Computed values

Formula & Case & Method & Maximum first-shell bond length around iron [Å] & ΔV/V [%] \\
\hline
löllingite (FeAs₂) & at 8 GPa & r2SCAN & 2.329 & -4.661 \\